DFT results

V2Te2O9 [Fdd2], (110) surface, ending in O over O, O, Te, VO, TeO, VO3 and 2 O, from the bulk band edges by r2SCAN => surface electron affinity 5.86 eV
alpha-Sn [Fd-3m], (311)-oriented surface, 9.9 Å film, hydrogen-capped by r2SCAN+rVV10 => surface electron affinity 3.98 eV